Calculated properties

- Sc3InN4 (Pm-3m), uniaxial strain ε = -1% along [111]: mBJ calculated band gap 1.27 eV
- NaSn30MoSe32 (Cm): r2SCAN+rVV10 calculated band gap 0.75 eV